DFT results

AgCuLa2 [P4/mmm] was studied in r²SCAN, where its shear modulus equals 16.7 GPa, its modulus of elasticity in tension equals 45.3 GPa, its Poisson's ratio σ equals 0.36, its calculated density equals 7.20 g/cm^3, its bulk modulus under hydrostatic loading equals 51.9 GPa and its universal elastic anisotropy index equals 0.45.
Pm-3m LaCd(100) on Pmn21 AgCu2PS4(010) was studied in r2SCAN+rVV10 (remark: this method failed a lab check: work of separation), where its ideal work of separation (W_sep) equals 3.95 J/m².